r2SCAN+rVV10 predicts that γ-In2Se3 has a cell volume V (Z = 6) of 869.1 Å³.
SevenNet-l3i5 (machine-learned potential) predicts that InAlPAs in R3m has a unit-cell volume (hexagonal axes) of 296.6 Å³ and a number of atoms in the cell of 12.
r2SCAN+rVV10 gives AgIn3Sb2Te2 in P-4m2, tetragonal a volume of the unit cell (8 atoms) of 272.6 Å³.
rVV10 predicts that CrSe2 in P-3m1 has a volume of the conventional unit cell of 62.60 Å³ and a number of atoms in the cell of 3.
SevenNet-0 (machine-learned potential) gives CrZn7Ir in Imm2, orthorhombic a unit cell volume of 258.0 Å³, a number of formula units Z of 2 and a volume per atom of 14.33 Å³.
rev-vdW-DF2 gives SnGeSe4 in I-4, tetragonal (remark: doubtful: it relaxed to a cell whose proportions differ from the given one's by over 8%) a cell volume V of 353.2 Å³, a number of formula units Z of 2 and a volume per atom of 29.44 Å³.
MACE-MPA-0 (machine-learned potential) predicts that Rb2MgGeTe4 in I-42m, tetragonal has a cell volume V of 604.4 Å³ and a number of atoms in the cell of 16.
optPBE-vdW gives PtAlSn in F-43m, cubic a cell volume V (Z = 4) of 245.8 Å³.
HSE06 predicts that Ba10InGa in I4/mmm, tetragonal has a cell volume V of 1370 Å³ and a number of formula units Z of 2.
MACE-MPA-0 (machine-learned potential) gives UCo2Ni2Pb in Imm2, orthorhombic a volume of the conventional unit cell (Z = 2) of 180.9 Å³ and a volume per atom of 15.08 Å³.
r2SCAN predicts that Ge3Sn in P3m1, trigonal has a cell volume of 103.3 Å³, a number of formula units Z of 1 and a volume per atom of 25.82 Å³.
vdW-DF3-opt1 predicts that Cs2CuAgO2 in Fmmm, orthorhombic has a unit cell volume (48 atoms) of 1183 Å³.